Simulation summary

Ni3PtSi4 [P2_1/m] by DFT-r2SCAN -> energy of the highest-frequency phonon mode 54 meV
Ti3CN [C2/m], spin-orbit: if heavy by DFT-r2SCAN -> electrical resistivity of a square nanowire 8 nm wide at room temperature (r2SCAN, with any SOC correction) 39.6 μΩ cm
C19H3Cl9N2S2 [P-1] by r2SCAN+rVV10 -> average volume of carbon atoms by Bader partitioning 9.2 Å³, average volume of hydrogen atoms by Bader partitioning 6.5 Å³, average volume of nitrogen atoms by Bader partitioning 14.3 Å³, average volume of sulfur atoms by Bader partitioning 25.7 Å³, average volume of chlorine atoms by Bader partitioning 27.1 Å³
Zr3O2, (10-11) film, about 12 Å thick, with Sn for the outermost Zr by DFT-r2SCAN -> E_vac − EF 3.69 eV
CaInNbO5 [C2/c], electrons by HSE06 + SOC -> maximum power factor divided by relaxation time at room temperature 3.7 ×10¹⁰ W/(m K² s), maximum power factor divided by relaxation time at 600 K 12 ×10¹⁰ W/(m K² s), maximum power factor divided by relaxation time at 900 K 22 ×10¹⁰ W/(m K² s)
LuInSe2 [R3m], -1% biaxial strain in the (0001) plane by DFT-HSE06 -> lowest optical-branch frequency at the BZ center (negative for an imaginary mode) 39.78 cm^-1
YSiBO5 [P3_1] by DFT-r2SCAN -> Kurtz–Perry effective second-harmonic generation coefficient dKP 0.76 pm/V, d_max for E(2ω) ∥ E(ω) 1.09 pm/V, nonlinear optical Miller delta δM 0.071 pm/V
ordered Ba0.5Sr0.5O [R-3m] by HSE06 with spin-orbit coupling -> E_inv (HSE06, negative for inverted bands) 3.93 eV, bandgap calculated using HSE06 with SOC 3.93 eV, topological gap (HSE06) 0.00 eV
VNi5Cu2 [I4/mmm] by DFT-r2SCAN -> crystallographic density Dx 9.01 g/cc, E_compound − E_competing phases 21 meV/atom, energy of cohesion 4.54 eV/atom, total density of states (TDOS) at EF 0.53 per eV per atom
SnNbMoO6 [P42nm], at 600 K by r2SCAN+U -> lattice thermal conductivity (κl) along [100] 8.8 W/(m K), b-axis lattice thermal conductivity 8.8 W/(m K), lattice thermal conductivity along [001] 9.6 W/(m K)
Au2TiTe3 [C2/m], (20-1) surface, ending in Te over Te and TiTe by r2SCAN+rVV10 -> mean in-plane tensile surface stress 0.8 N/m
GaAl3N2P2 [P3m1], +1.5% biaxial strain in the (11-20) plane by OFR2 -> calculated bandgap energy 0.00 eV
La2Au3Zn2 [Cmcm] by DFT-r2SCAN -> Re(ε) at 633 nm -6.7, ε″(633 nm) 14
vacancy-ordered double perovskite K2TiCl6 [Fm-3m] by r2SCAN+U+rVV10 -> E_form -2.04 eV/atom [observed: formation enthalpy -1747 kJ/mol]
BaY2CoO5 [Pnma] by r2SCAN+U (remark: has imaginary modes) -> softest phonon mode frequency (negative if unstable) -120 cm^-1, maximum phonon wavenumber 611 cm^-1
HgCl2 (corrosive sublimate) [Pnma] by r2SCAN+rVV10 -> average electron effective mass 0.56 mₑ